First-principles data

[MACE-MPA-0 (machine-learned potential)] La2NiSn4 [Amm2]: volume of the conventional unit cell (Z = 2) = 369.9 Å³, volume per atom = 26.42 Å³
[DFT-PBEsol] Ga5PAs4 [I-4m2]: volume of the conventional unit cell = 442.7 Å³, number of formula units Z = 2
[DFT-r2SCAN] BaRu4Si4 [P42/n]: volume of the conventional unit cell (18 atoms) = 307.3 Å³
[DFT (LDA)] Ag2SbAlTe4 [I-4]: volume of the conventional unit cell = 512.1 Å³, number of atoms in the cell = 16
[DFT-r2SCAN] Au2Pb3Bi [P-4m2]: volume of the conventional unit cell = 170.7 Å³, number of atoms in the cell = 6
[optB88-vdW] rock-salt CsF [Fm-3m]: volume of the conventional unit cell = 221.5 Å³, number of atoms in the cell = 8
[PET-OMat-S+D3(BJ) (machine-learned potential)] magnesium germanium nitride [R-3m]: volume of the conventional unit cell (hexagonal axes, 12 atoms) = 113.0 Å³
[DFT-r2SCAN] HfNiAl [P-62c]: volume of the conventional unit cell = 277.7 Å³, number of atoms in the cell = 18
[DFT (LDA)] CrFeB8 [C2/m]: volume of the conventional unit cell = 141.2 Å³, number of formula units Z = 2
[DFT-r2SCAN] LaPdGa [I41md]: volume of the conventional unit cell (Z = 4) = 281.3 Å³
[DFT-PBEsol] YMnRuP2 [I-4m2]: volume of the conventional unit cell (10 atoms) = 146.4 Å³
[DFT-PBE] Sr2TaSnO6 [P4/mmm]: volume of the conventional unit cell = 142.9 Å³, number of atoms in the cell = 10
[DFT-r2SCAN] ScIn2Se4 [R-3m]: volume of the conventional unit cell (hexagonal axes, 21 atoms) = 590.9 Å³, volume per atom = 28.14 Å³
[DFT-PBEsol] beta-K2Hg3Sn2S8: volume of the conventional unit cell = 824.5 Å³, number of atoms in the cell = 30
[r2SCAN+rVV10] Cs2RbInO3 [C2/m]: volume of the conventional unit cell (28 atoms) = 658.6 Å³, volume per atom = 23.52 Å³
[DFT (LDA)] osmium diselenide [Pnnm]: volume of the conventional unit cell (6 atoms) = 106.8 Å³
[MACE-MPA-0 (machine-learned potential)] ordered AlP0.5Sb0.5 [P-4m2]: volume of the conventional unit cell = 98.99 Å³, number of atoms in the cell = 4
[r2SCAN+rVV10] silver tetrachloroaluminate [I-4]: volume of the conventional unit cell (Z = 2) = 318.5 Å³, volume per atom = 26.54 Å³
[MACE-MPA-0 (machine-learned potential)] Ba4Sn3GeO12 [P1]: volume of the conventional unit cell = 378.3 Å³, number of atoms in the cell = 20, volume per atom = 18.92 Å³
[DFT-PBEsol] Ta2Si3 [C2/m]: volume of the conventional unit cell = 148.6 Å³, number of formula units Z = 2
[SevenNet-l3i5 (machine-learned potential)] SnPb3S4 [Pm-3m]: volume of the conventional unit cell = 212.4 Å³, number of atoms in the cell = 8
[DFT (LDA)] Ti3IrGa5 [P-62m]: volume of the conventional unit cell (9 atoms) = 135.1 Å³
[DFT-PBEsol] Ta4Pd [I4/m]: volume of the conventional unit cell (Z = 2) = 171.0 Å³
[DFT-PBEsol] InGa3AsBi3 [Amm2]: volume of the conventional unit cell (Z = 2) = 491.9 Å³
[DFT-r2SCAN] Rb2Cd2Be3F12 [P213]: volume of the conventional unit cell (Z = 4) = 1124 Å³
[DFT-r2SCAN] Mo6C5 [C2/m]: volume of the conventional unit cell (22 atoms) = 250.2 Å³
[DFT-PBEsol] La2C2As4ClF [Pm]: volume of the conventional unit cell (Z = 1) = 233.3 Å³
[DFT-HSE06] YIn2S3 [P-3m1]: volume of the conventional unit cell = 148.4 Å³, number of formula units Z = 1
[PET-MAD-S 1.6 (machine-learned potential)] ZrSiC2 [P3m1]: volume of the conventional unit cell (Z = 2) = 106.8 Å³, volume per atom = 13.35 Å³
[r2SCAN+rVV10] Li3Sr2I7 [C2/m]: volume of the conventional unit cell = 787.0 Å³, number of atoms in the cell = 24
[DFT-r2SCAN] Pr2ZnTiO6 [R-3]: volume of the conventional unit cell (hexagonal axes) = 362.7 Å³, number of atoms in the cell = 30
[MACE-MPA-0 (machine-learned potential)] ordered In0.75Al0.25P [R3m]: volume of the conventional unit cell (hexagonal axes, 24 atoms) = 601.6 Å³